Computed values

V2Rh5Ga2Al (R-3m) / r2SCAN meta-GGA / unit cell volume (hexagonal axes, Z = 3): 410.4 Å³
CaY2Te4 (C2/m) / r2SCAN meta-GGA / cell volume (Z = 2): 493.6 Å³
orthorhombic K2SiAs2 (Ibam) / r2SCAN meta-GGA / volume of the unit cell (20 atoms): 592.0 Å³
tetragonal VGeP (P4/nmm) / r2SCAN meta-GGA / cell volume V: 85.05 Å³ / number of atoms in the cell: 6
monoclinic Nb2Zr2B3 (C2/m) / GGA-PBEsol / cell volume V (14 atoms): 206.2 Å³ / volume per atom: 14.73 Å³
LiSbF6 (R-3) / r2SCAN meta-GGA / cell volume V (hexagonal axes): 305.0 Å³ / number of formula units Z: 3
cubic AuIn3Ag12 (Im-3m) / GGA-PBEsol / unit-cell volume (32 atoms): 558.3 Å³
tetragonal Zn2SeS (P-4m2) / GGA-PBE / unit cell volume: 87.35 Å³ / number of formula units Z: 1
trigonal W2Si3As3S4 (P312) / r2SCAN+D4 / volume of the conventional unit cell: 511.9 Å³ / number of formula units Z: 2
kyawthuite (BiSbO4) (C2/c) / r2SCANh / unit cell volume (Z = 4): 312.5 Å³ / volume per atom: 13.02 Å³
cubic CuHf (Pm-3m) / PET-OMAD-S (machine-learned potential) / unit cell volume (Z = 1): 32.70 Å³
cubic In2Pd (Fm-3m) / r2SCAN meta-GGA / conventional cell volume (Z = 4): 261.4 Å³ / volume per atom: 21.79 Å³